First-principles data

Ba1 Ca1 Mg4 P4 in P2/m
functional: rSCAN
unit cell volume: 233.3 Å³
number of formula units Z: 1
volume per atom: 23.33 Å³

La7 Y5 in C2/m
functional: r2SCAN
conventional cell volume (24 atoms): 870.0 Å³

At1 O8 Rb1 S2 in C2/m
functional: r2SCAN
volume of the unit cell: 429.4 Å³
number of formula units Z: 2

titanium dioxide (TiO2) in P63/mmc
functional: rigid-ion Morse (force field)
unit cell volume: 279.3 Å³
number of formula units Z: 4
volume per atom: 23.28 Å³